According to HSE06 with spin–orbit coupling, holes in Ag3Sc3TiS8 (space group R-3m) has a Seebeck coefficient at 600 K (doping 1e+18 per cm³) of 677 μV/K, a Seebeck coefficient at 600 K (doping 1e+19 per cm³) of 480 μV/K, a Seebeck coefficient at 600 K (doping 1e+20 per cm³) of 291 μV/K and a Seebeck coefficient at 600 K (doping 1e+21 per cm³) of 121 μV/K. At the HSE06 with spin–orbit coupling level, holes in BaSr(CO3)2 (space group C2/c) shows a Seebeck coefficient at 600 K (doping 1e+18 per cm³) of 739 μV/K, a Seebeck coefficient at 600 K (doping 1e+19 per cm³) of 541 μV/K, a Seebeck coefficient at 600 K (doping 1e+20 per cm³) of 343 μV/K and a Seebeck coefficient at 600 K (doping 1e+21 per cm³) of 146 μV/K.